Task: estimate the r2SCAN result for Pt2CoSi in Fmmm (remark: other calculations of this phase find no net moment).
Answer: total spin moment 1.69 μB/formula unit

Task: estimate the r²SCAN+U result for ZnFeGaO4 in Imma.
Answer: total magnetic moment 0.00 μB per formula unit

Q: What does r2SCAN give for Ba2HgP2 in Ibam?
A: The total spin moment is 0.00 μB per formula unit.

Task: estimate the r²SCAN+rVV10 result for Zn2Al2S5 in P21.
Answer: total magnetic moment 0.00 μB per formula unit

Task: estimate the r2SCAN result for LaRhGe in P4/nmm.
Answer: net moment 0.00 μB/formula unit

Q: What does PBE give for Co2Pd in P-3m1?
A: The magnetic moment is 3.79 μB/formula unit.

Q: What does r2SCAN give for Rb2OsF6 in I4/mmm?
A: The total moment μ_tot is 0.00 μB per formula unit.

Q: What does r2SCAN give for IrSbP in P21/c?
A: The net moment per formula unit is 0.00 μB.